Computed values

| formula | theory | ideal work of separation (W_sep) [J/m^2] | shortest distance across the interface [angstrom] | potential step due to the interface dipole [eV] |
|---|---|---|---|---|
| P4/nmm SrHCl(001) on Pm-3m RbHgF3(100) | r²SCAN+rVV10 | 0.55 | 2.46 | 1.49 |